Simulation summary

We ran r2SCAN+rVV10 on rhombohedral CsAsPo2 in R-3m, rhombohedral and found that its electron band mass is 0.06 m0.
When orthorhombic SPF3 in Pnma, orthorhombic is calculated with vdW-DF-cx, the electron band mass is 1.95 m0.
When trigonal SrAlGeH in P3m1, trigonal is calculated with DFT (r2SCAN), the electron band mass is 0.31 m0.
When tetragonal CsNaH2 in P4/nmm, tetragonal is calculated with DFT (r2SCAN), the electron band mass is 0.51 m0.
When monoclinic YBi3S4Se2 in Pm, monoclinic is calculated with MGGAC, the electron band mass is 0.35 m0.
When NaAuUS3 in Cmcm is calculated with DFT (r2SCAN), the electron band mass is 3.20 m0.
When YIn2GaN4 in Pmm2 is calculated with r2SCAN+rVV10, the electron band mass is 0.16 m0.
We ran r2SCAN+rVV10 on tetragonal Na5ICl4 in I4/m, tetragonal and found that its electron band mass is 0.38 m0.
When monoclinic Li2YScS4 in P2/m, monoclinic is calculated with DFT-PBEsol (remark: doubtful), the electron band mass is 0.51 m0.
We ran hybrid DFT (HSE06) on monoclinic BaTa2S6 in C2/m, monoclinic and found that its electron band mass is 0.74 m0.
We ran r2SCAN+rVV10 on triclinic C11H12AgBrN2 in P-1, triclinic and found that its electron band mass is 6.50 m0.
When monoclinic C8H17NO2 in P21, monoclinic is calculated with r2SCAN+rVV10, the electron band mass is 4.10 m0.
When NaEr(SO4)2 in P21/m is calculated with DFT (r2SCAN), the electron band mass is 2.30 m0.
When monoclinic LiN2HO6 in C2/c, monoclinic is calculated with DFT (r2SCAN), the electron band mass is 6.50 m0.
When rhombohedral Ba4HfS6 in R-3c, rhombohedral is calculated with r2SCAN+rVV10, the electron band mass is 1.60 m0.
We ran DFT-PBEsol on orthorhombic Cd4MgHgBe2Te8 in Imm2, orthorhombic ([001], [010] shear strain component = +3.6%) and found that its electron band mass is 0.09 m0.